LiGeI3 [P1, #1]; r2SCAN+rVV10; magnetic moment 0.00 μB/formula unit
D019 MgCd3 [P63/mmc]; DFT (r2SCAN); magnetic moment 0.00 μB/formula unit
SnGa4O8 [C2/m, #12]; hybrid DFT (HSE06); magnetic moment 0.00 μB/formula unit
CuFe5N4 [Cmc21]; DFT (r2SCAN); magnetic moment 0.00 μB/formula unit